formula  symmetry  theory  result
cubic Tl$_{3}$FeF$_{6}$  Fm$\bar{3}$m  r2SCAN+U  conventional cell volume 742.0 Å³; number of atoms in the cell 40
hexagonal Pd$_{3}$Zn  P6$_{3}$/mmc  PET-OMAD-S (machine-learned potential)  conventional cell volume 113.5 Å³; number of formula units Z 2; volume per atom 14.19 Å³
rhombohedral InSe (indium(II) selenide)  R3m  DFT (LDA)  conventional cell volume (hexagonal axes, Z = 6) 334.4 Å³
monoclinic ZrGeSi$_{2}$O$_{8}$  Pm  PET-OMAD-S (machine-learned potential)  conventional cell volume 112.9 Å³; number of atoms in the cell 12
trigonal Mg$_{4}$Sb$_{2}$O$_{9}$  P$\bar{3}$c1  DFT (r2SCAN)  conventional cell volume 323.1 Å³; number of atoms in the cell 30
monoclinic Na$_{2}$MgZnSTe$_{2}$  Cm  PET-OMAD-S (machine-learned potential)  conventional cell volume (Z = 2) 372.7 Å³
K2TaNbO6  Imm2  DFT (r2SCAN)  conventional cell volume 256.9 Å³; number of formula units Z 2; volume per atom 12.85 Å³
Sr3Zn2O5  C2  DFT (r2SCAN)  conventional cell volume 925.8 Å³; number of atoms in the cell 60; volume per atom 15.43 Å³
LaY  P3m1  DFT (r2SCAN)  conventional cell volume 140.7 Å³; number of formula units Z 2; volume per atom 35.19 Å³
B20 MnSi  P213  PET-OMat-S (machine-learned potential)  conventional cell volume 92.44 Å³; number of formula units Z 4
kesterite-type Ag2ZnGeS4  -  r2SCANh  conventional cell volume (Z = 2) 343.4 Å³
monoclinic PaCO  C2/m  DFT (r2SCAN)  conventional cell volume (Z = 4) 159.6 Å³
Mg2SSe  P-4m2  PET-OMAD-S (machine-learned potential)  conventional cell volume 97.14 Å³; number of atoms in the cell 4
rhombohedral TaSiC$_{2}$  R3m  DFT-PBE  conventional cell volume (hexagonal axes) 147.8 Å³; number of atoms in the cell 12
tetragonal B$_{2}$NAs  P$\bar{4}$m2  rSCAN  conventional cell volume 38.13 Å³; number of atoms in the cell 4
HfNbTi2Si4  Pmmm  DFT-PBEsol  conventional cell volume 121.7 Å³; number of atoms in the cell 8
orthorhombic Zr$_{2}$HfRh$_{3}$  Immm  DFT-PBEsol  conventional cell volume 209.6 Å³; number of atoms in the cell 12; volume per atom 17.47 Å³
trigonal BaMnOsO$_{6}$  P$\bar{3}$1m  PET-OMat-S (machine-learned potential)  conventional cell volume 276.2 Å³; number of atoms in the cell 18
LiHCl2  Cm  optB86b-vdW  conventional cell volume 155.0 Å³; number of atoms in the cell 8
tetragonal LaPtAu$_{2}$  I4/mmm  vdW-DF-C09  conventional cell volume 159.2 Å³; number of formula units Z 2
tetragonal TiW$_{2}$  I4/mmm  DFT (r2SCAN)  conventional cell volume 95.56 Å³; number of atoms in the cell 6
hexagonal Mg$_{4}$Pt$_{2}$GaPb  P$\bar{6}$m2  DFT (r2SCAN)  conventional cell volume (8 atoms) 153.4 Å³
orthorhombic MnFePdNi$_{5}$  Amm2  DFT-PBEsol  conventional cell volume 181.4 Å³; number of atoms in the cell 16
rhombohedral Y$_{5}$Ti$_{3}$N$_{8}$  R$\bar{3}$m  DFT (r2SCAN)  conventional cell volume (hexagonal axes, 48 atoms) 597.6 Å³; volume per atom 12.45 Å³
hexagonal ThC (thorium(IV) carbide)  P6$_{3}$/mmc  DFT (r2SCAN)  conventional cell volume (Z = 6) 230.6 Å³
orthorhombic Fe$_{5}$Pt$_{3}$  Cmmm  DFT (r2SCAN)  conventional cell volume 217.1 Å³; number of atoms in the cell 16
monoclinic Zr$_{6}$C$_{5}$N  C2/m  DFT (r2SCAN)  conventional cell volume 309.8 Å³; number of atoms in the cell 24; volume per atom 12.91 Å³
cubic TaGe  Fm$\bar{3}$m  DFT (r2SCAN)  conventional cell volume 142.9 Å³; number of atoms in the cell 8
rhombohedral K$_{9}$Y$_{4}$Sb$_{7}$  R3m  DFT (r2SCAN)  conventional cell volume (hexagonal axes, 60 atoms) 2597 Å³
A15 Ta$_{3}$Au  -  TM  conventional cell volume (Z = 2) 140.1 Å³; volume per atom 17.52 Å³
hexagonal ordered Ge$_{0.625}$Si$_{0.375}$  P6$_{3}$mc  hybrid DFT (HSE06)  conventional cell volume 347.8 Å³; number of atoms in the cell 16; volume per atom 21.74 Å³
orthorhombic CdZn$_{3}$Se$_{2}$Te$_{2}$  Cmm2  PBE+D3(BJ)  conventional cell volume 434.0 Å³; number of formula units Z 2; volume per atom 27.13 Å³